Simulation summary

compound & symmetry & theory & result & expt. \\
\hline
RhBa$_{8}$P$_{3}$Cl$_{4}$ & R$\bar{3}$m & r²SCAN+rVV10 shifted to the HSE06 gap & n$_{⊥c}$ (λ = 589 nm) 3.64; n$_{c}$(589 nm) 3.34 & - \\
SrMgSnP$_{2}$O$_{8}$ & P$\bar{1}$ & r²SCAN shifted to the HSE06 gap & n (λ = 589 nm, E at 36° to b) 1.73; RI at 589 nm (21° from the c axis) 1.74; refractive index at 589 nm in a direction 35° from the a axis 1.77 & - \\
LiTl2IrCl6 & P-3m1 & r²SCAN+rVV10 shifted to the HSE06 gap & n$_{⊥c}$ (λ = 589 nm) 2.11; n$_{c}$(589 nm) 2.07 & - \\
α-potassium carbonate & - & r²SCAN shifted to the HSE06 gap & n$_{⊥c}$ (λ = 589 nm) 1.56; n$_{c}$(589 nm) 1.45 & K2CO3 (monoclinic, P21/c): refractive index = 1.531 (at 589 nm) \\
CsTl$_{2}$PbBr$_{5}$ (cesium thallium lead bromide) & Immm & r²SCAN+rVV10 shifted to the HSE06 gap & n (E ∥ a, λ = 589 nm) 2.17; n$_{b}$(589 nm) 2.13; n$_{c}$(589 nm) 2.25 & - \\
BaDyCo4O7 & Cmc21 & r²SCAN+U shifted to the HSE06 gap & n (E ∥ a, λ = 589 nm) 2.22; n$_{b}$(589 nm) 2.24; n$_{c}$(589 nm) 2.28 & - \\
RbCoSe$_{2}$O$_{8}$ & P$\bar{1}$ & r²SCAN+U shifted to the HSE06 gap & RI at 589 nm (32° from the c axis) 1.86; n (λ = 589 nm, E at 42° to b) 1.88; refractive index at 589 nm in a direction 22° from the a axis 1.95 & - \\
PbSbO2At & Cmcm & r²SCAN shifted to the HSE06 gap & n (E ∥ a, λ = 589 nm) 2.83; n$_{b}$(589 nm) 2.69; n$_{c}$(589 nm) 2.91 & - \\
Ra$_{2}$AlCmO$_{5}$ & P2$_{1}$/m & r²SCAN shifted to the HSE06 gap & refractive index at 589 nm in a direction 53° from the a axis 1.94; n$_{b}$(589 nm) 1.96; RI at 589 nm (25° from the c axis) 1.98 & - \\
BaLa$_{2}$O$_{4}$ (barium lanthanum oxide) & Cmcm & r²SCAN shifted to the HSE06 gap & n (E ∥ a, λ = 589 nm) 2.03; n$_{b}$(589 nm) 2.03; n$_{c}$(589 nm) 1.98 & - \\
trigonal CsLaSnBr₆ & P312 & r²SCAN+rVV10 shifted to the HSE06 gap & n$_{⊥c}$ (λ = 589 nm) 1.93; n$_{c}$(589 nm) 1.88 & - \\
RuNb$_{3}$P$_{6}$O$_{24}$ & R3 & r²SCAN shifted to the HSE06 gap & n$_{⊥c}$ (λ = 589 nm) 2.04; n$_{c}$(589 nm) 1.97 & - \\
SrAgTaS$_{4}$ (strontium silver tantalum sulfide) & P2$_{1}$/m & r²SCAN+rVV10 shifted to the HSE06 gap & n$_{b}$(589 nm) 2.53; RI at 589 nm (15° from the c axis) 2.60; refractive index at 589 nm in a direction 29° from the a axis 2.71 & - \\
C$_{22}$H$_{36}$MnN$_{6}$O$_{12}$ & P$\bar{1}$ & r²SCAN+rVV10 shifted to the HSE06 gap & refractive index at 589 nm in a direction 29° from the a axis 1.50; RI at 589 nm (26° from the c axis) 1.68; n (λ = 589 nm, E at 39° to b) 1.77 & - \\
C$_{17}$H$_{18}$OS$_{2}$ & Iba2 & r²SCAN+rVV10 shifted to the HSE06 gap & n (E ∥ a, λ = 589 nm) 1.73; n$_{b}$(589 nm) 1.83; n$_{c}$(589 nm) 1.82 & - \\
baylissite (K$_{2}$Mg(CO$_{3}$)$_{2}$·4H$_{2}$O) & - & r²SCAN+rVV10 shifted to the HSE06 gap & refractive index at 589 nm normal to the bc plane 1.50; n$_{b}$(589 nm) 1.52; n$_{c}$(589 nm) 1.56 & refractive index = 1.485 (baylissite, at 589 nm) \\